DFT results

crystal	space group	theory	maximum TSM electromechanical coupling k² [%]	maximum e31,f [C m⁻²]	largest piezoelectric energy harvesting (PEH) figure of merit [GPa]
MgGa2TeSe3	P1	r²SCAN+rVV10 and r²SCAN	1.3	0.20	0.46
copper indium oxide (Cu₂In₂O₅)	Pna2₁, No. 33	r²SCAN and HSE06	0.0	0.09	0.08
Ge₃Si₁₃	P1, No. 1	DFT-r2SCAN	0.0	0.00	0
LiSr₃Be₃(BO₃)₃F₄	R3m, No. 160	DFT-r2SCAN	9.4	0.81	9.1
magnesium cadmium selenide (MgCdSe₂)	R3m, No. 160	r²SCAN+rVV10 and r²SCAN	3.3	0.26	0.96
barium gallium fluoride (BaGaF₅)	P2₁2₁2₁, No. 19	DFT-r2SCAN	0.6	0.14	0.2
zinc manganese tungsten oxide (ZnMnWO₆)	P4₂nm, No. 102	r²SCAN+U and HSE06	1.6	0.66	1.8
barium strontium molybdenum nitride (BaSr₂MoN₄)	Pmn2₁, No. 31	DFT-r2SCAN	23.6	1.40	14.9